Computed values

When HfZrC [P3m1] is calculated with GAM, the unit cell volume (Z = 1) is 50.20 Å³.